a calculation of effective masses (r2SCAN on HSE06's structure, without spin-orbit coupling) gives MgAl2SiN4 [I-42m] a splitting between the spin-up and spin-down conduction band minima of 0.00 eV, an energy of the next band above the CBM at the same k-point, relative to the CBM of 0.94 eV, a closest approach in energy of the top valence band to the next lower band around the VBM of 0.22 eV, a smallest principal effective mass of holes of 1.98 mₑ, a highest hole effective mass in any crystal direction of 2.89 mₑ and an absolute VBM offset between spin channels of 0.00 eV.